## Ba2CaIn2P4 (C2/m, no. 12)
r2SCAN+rVV10 results
rigidity modulus: 28.0 GPa
E-modulus: 70.5 GPa
transverse contraction ratio: 0.26
density: 4.60 g cm⁻³
hydrostatic bulk modulus: 48.1 GPa
A_U: 0.34

## LaIr3Ge2 (P6/mmm)
r2SCAN results
orbital-resolved DOS at E_F for La 5d (eV⁻¹ per La atom): 0.18
orbital-resolved DOS at E_F for La 4f (eV⁻¹ per La atom): 0.033
orbital-resolved DOS at E_F for Ir 5d (eV⁻¹ per Ir atom): 0.22
orbital-resolved DOS at E_F for Ge 4s (eV⁻¹ per Ge atom): 0.028
orbital-resolved DOS at E_F for Ge 4p (eV⁻¹ per Ge atom): 0.12

## 3R-MoSe2, F_i center
r2SCAN+rVV10, against HSE06's band edges results
donor level below the CBM: 1.40 eV

## C6H8KNO4 (C2/c, no. 15)
r2SCAN + spin-orbit coupling results
SOC-induced valence-band spin splitting: 0.00 meV
spin-splitting parameter α of the valence band: 0.00 eV Å
spin-splitting energy ΔE (CB): 0.00 meV
CB spin-splitting coefficient α: 0.00 eV Å